Computed values

Crystal	Symmetry	Case	Method	Result	experiment
Sr₄Sb₂S	Cmce	-	r²SCAN+rVV10	elastic constant (C44) 19.0 GPa; elastic constant (C55) 31.5 GPa; elastic constant (C66) 14.8 GPa	-
Sr₂PbSnO₆(010) slab	P2₁/c	thickness t = 11.8 Å	DFT-HSE06	calculated smallest direct gap 2.119 eV	-
Ca₂Cu₄Al₅	Fmmm	-	DFT-r2SCAN	colour CIELAB (L*) 80; colour CIELAB (a*) 2; colour CIELAB (b*) 0.00; colour CIELAB (C*) 2	-
Pt₂Sc₂O₇	Fd3̄m	-	DFT-r2SCAN	electron Frohlich coupling 1.61; electron polaron binding 84 meV; electron polaron mass 1.5 m_e; hole Frohlich coupling 2.01; hole polaron binding 106 meV; hole polaron mass 2.5 m_e	-
SnCd5Se5Te	P3m1	-	DFT-PBEsol	elastic constant C33 96.49 GPa; elastic constant C44 33.06 GPa; Poisson's ratio (Hill average) 0.315; longitudinal speed of sound in a polycrystal 3.823 km/s; transverse speed of sound in a polycrystal 1.987 km/s; elastic Debye temperature 230.7 K	-
K₃MnRe₂O₉	P3̄m1	-	r²SCAN+U	mean Bader basin volume (K) 15.7 Å³; mean Bader basin volume (Mn) 9.4 Å³; mean Bader basin volume (Re) 9.1 Å³; mean Bader basin volume (O) 12.6 Å³	-
FeO	P-1	-	r²SCAN+U+rVV10	density 5.87 g/cm³; energy above competing phases 3 meV/atom	FeO (Fm-3m): density 5.721 g/cm³
ScZn₂Ga₂(100) slab	I4/mmm	thickness t = 3.9 Å	HISS	calculated band gap 0.00 eV	-
Hf₂Mn₃Si₄	P2₁/c	-	DFT-r2SCAN	states at the Fermi level 0.47 per eV per atom	-
K2NaInBr4	P2/m	-	r²SCAN+rVV10	quadrupole coupling size (In) 20.0 MHz; highest NQR line (In) 3.29 MHz	-
Ti₂TaAuC	P4/mmm	-	DFT-r2SCAN	reflectance (450 nm) 55 %; reflectance (550 nm) 53 %; reflectance (633 nm) 51 %; reflectance (650 nm) 49 %	-
Li₅Ni₄MnO₁₀	P1̄	-	r²SCAN+U	hole mass (at 8° from a) 1.3 m_e; hole mass (at 4° from [1−1−1]) 11 m_e; hole mass (at 26° from the normal to the ac plane) 15 m_e	-